## C15H14N3O2Pd (space group P-1)
r²SCAN+rVV10 results
nearest neighbours (H–C): 1.08 Å
nearest neighbours (C–O): 1.23 Å
nearest neighbours (N–N): 1.28 Å
nearest neighbours (C–C): 1.38 Å
nearest neighbours (N–Pd): 2.03 Å

## C15H12AuNO2 (space group P-1)
r²SCAN+rVV10 results
nearest neighbours (H–C): 1.08 Å
nearest neighbours (N–C): 1.16 Å
nearest neighbours (C–O): 1.22 Å
nearest neighbours (C–C): 1.38 Å
nearest neighbours (Au–C): 1.97 Å

## La2Mg3 (space group P4/mmm)
DFT-r2SCAN results
nearest neighbours (Mg–Mg): 3.21 Å
nearest neighbours (La–Mg): 3.41 Å

## Hf4GaC2Bi (space group P-6m2)
DFT-r2SCAN results
nearest neighbours (Hf–C): 2.27 Å
nearest neighbours (Hf–Ga): 2.94 Å
nearest neighbours (Hf–Bi): 3.10 Å

## Cs2U2O5F2 (space group C2/m)
r²SCAN+U results
nearest neighbours (U–O): 1.90 Å
nearest neighbours (U–F): 2.18 Å
nearest neighbours (Cs–O): 2.91 Å

## Ba2Ni5Ga4 (space group Fmmm)
DFT-r2SCAN results
nearest neighbours (Ni–Ga): 2.40 Å
nearest neighbours (Ba–Ga): 3.27 Å

## C24H32N10O10Zn (space group P-1)
r²SCAN+rVV10 results
nearest neighbours (O–H): 0.97 Å
nearest neighbours (N–H): 1.04 Å
nearest neighbours (C–H): 1.07 Å
nearest neighbours (C–O): 1.26 Å
nearest neighbours (C–N): 1.33 Å
nearest neighbours (C–C): 1.37 Å

## Sc3MgN (space group Cm)
DFT-r2SCAN results
nearest neighbours (Sc–N): 2.20 Å
nearest neighbours (Sc–Mg): 3.18 Å

## Y8NiSe3S4 (space group R-3m)
DFT-r2SCAN results
nearest neighbours (Y–Ni): 2.69 Å
nearest neighbours (Y–S): 2.76 Å
nearest neighbours (Y–Se): 2.87 Å

## Ra2AcRuO6 (space group C2/m)
DFT-r2SCAN results
nearest neighbours (Ru–O): 1.96 Å
nearest neighbours (Ac–O): 2.43 Å
nearest neighbours (Ra–O): 2.92 Å

## Cr3Si-type Mo3Sn
DFT-r2SCAN results
nearest neighbours (Mo–Mo): 2.55 Å
nearest neighbours (Mo–Sn): 2.85 Å

## Rb2BaUTe4 (space group P2/m)
r²SCAN+rVV10 results
nearest neighbours (U–Te): 3.04 Å
nearest neighbours (Ba–Te): 3.43 Å
nearest neighbours (Rb–Te): 3.55 Å

## Nb4AuZnC2 (space group P-6m2)
DFT-r2SCAN results
nearest neighbours (Nb–C): 2.17 Å
nearest neighbours (Nb–Zn): 2.86 Å
nearest neighbours (Nb–Au): 2.91 Å

## HfPt2Cu (space group I4/mmm)
DFT-r2SCAN results
nearest neighbours (Hf–Pt): 2.78 Å
nearest neighbours (Pt–Cu): 2.78 Å

## C7H11LaN10O6 (space group I212121)
r²SCAN+rVV10 results
nearest neighbours (O–H): 0.97 Å
nearest neighbours (C–H): 1.08 Å
nearest neighbours (C–O): 1.26 Å
nearest neighbours (N–N): 1.31 Å
nearest neighbours (C–N): 1.33 Å
nearest neighbours (La–O): 2.41 Å

## Sr3LaTe4 (space group Cmmm)
r²SCAN+rVV10 results
nearest neighbours (La–Te): 3.27 Å
nearest neighbours (Sr–Te): 3.30 Å

## Li2HfSe2S (space group Immm)
DFT-r2SCAN results
nearest neighbours (Li–S): 2.56 Å
nearest neighbours (Hf–S): 2.58 Å
nearest neighbours (Li–Se): 2.59 Å

## Ta5Pt (space group C2/m)
DFT-r2SCAN results
nearest neighbours (Ta–Pt): 2.82 Å
nearest neighbours (Ta–Ta): 2.82 Å

## HoFeC2 (space group Amm2)
DFT-r2SCAN results
nearest neighbours (C–C): 1.42 Å
nearest neighbours (Fe–C): 1.92 Å
nearest neighbours (Ho–C): 2.58 Å

## Rb4Au3Cd (space group Pmm2)
DFT-r2SCAN results
nearest neighbours (Au–Cd): 2.79 Å
nearest neighbours (Au–Au): 2.92 Å
nearest neighbours (Rb–Au): 3.47 Å

## Sr7CaIr2O12 (space group R32)
DFT-r2SCAN results
nearest neighbours (Ir–O): 2.05 Å
nearest neighbours (Ca–O): 2.35 Å
nearest neighbours (Sr–O): 2.44 Å

## CuMgInTe3 (space group Cm)
r²SCAN+rVV10 results
nearest neighbours (Cu–Te): 2.57 Å
nearest neighbours (In–Te): 2.77 Å
nearest neighbours (Mg–Te): 2.77 Å

## shandite-type Co3Sn2S2
DFT-r2SCAN results
nearest neighbours (Co–S): 2.14 Å
nearest neighbours (Co–Sn): 2.66 Å

## RbTe6 (space group C2/c)
r²SCAN+rVV10 results
nearest neighbours (Te–Te): 2.79 Å
nearest neighbours (Rb–Te): 3.69 Å

## Cu2RhTeO6 (space group P-1)
DFT-r2SCAN results
nearest neighbours (Cu–O): 1.88 Å
nearest neighbours (Te–O): 1.88 Å
nearest neighbours (Rh–O): 1.98 Å

## Na3Ag3CuF8 (space group C2/m)
r²SCAN+U results
nearest neighbours (Cu–F): 1.94 Å
nearest neighbours (Na–F): 2.23 Å
nearest neighbours (Ag–F): 2.39 Å

## RbCuHfSe2S (space group Cmcm)
DFT-r2SCAN results
nearest neighbours (Cu–S): 2.32 Å
nearest neighbours (Cu–Se): 2.40 Å
nearest neighbours (Hf–S): 2.61 Å
nearest neighbours (Rb–S): 3.39 Å

## Ta4BS5 (space group C2/m)
DFT-r2SCAN results
nearest neighbours (Ta–B): 2.15 Å
nearest neighbours (Ta–S): 2.44 Å

## Nb3Te5 (space group P1)
r²SCAN+rVV10 results
nearest neighbours (Nb–Te): 2.68 Å

## YPd7Zn5 (space group Imm2)
DFT-r2SCAN results
nearest neighbours (Pd–Zn): 2.53 Å
nearest neighbours (Zn–Zn): 2.57 Å
nearest neighbours (Y–Pd): 2.95 Å

## Sc12Ni6Sn (space group Im-3)
DFT-r2SCAN results
nearest neighbours (Ni–Ni): 2.34 Å
nearest neighbours (Sc–Ni): 2.43 Å
nearest neighbours (Sc–Sn): 3.20 Å

## AgSnBi (space group R-3m)
r²SCAN+rVV10 results
nearest neighbours (Ag–Sn): 2.76 Å
nearest neighbours (Ag–Bi): 3.00 Å